First-principles data

1. MoBr₃Cl (C2/m): r2SCAN+U+rVV10 magnetization 0.17 T, P(EF) 100 %
2. CsKNpCl6 (P-31c): r2SCAN+U magnetization 0.11 T
3. Pd₁₄NiV (P4/mmm): r2SCAN magnetization 0.10 T
4. Ni₉Sb₂As (P4/mmm): r2SCAN magnetization 0.075 T, P(EF) 18 %